compound; space group; method; remark; S_undoped(300 K) [μV/K]; S_undoped(600 K) [μV/K]; S_undoped(900 K) [μV/K]
SrBiCuSe3; P21/m; r2SCAN+SOC; The undoped crystal's own electrons and holes change the coefficient by 10 μV/K or more up to 10¹⁸ per cm³ at 300 K, up to 10¹⁹ at 600 K and up to 10²⁰ at 900 K, and the second set's often at heavier doping and lower temperature too. Those values, of which some even have their sign reversed, hang on the gap, and on giving electrons and holes the same relaxation time. r2SCAN usually makes a gap too narrow. HSE06 gives these bands a gap of 0.93 eV; -295; -148; -98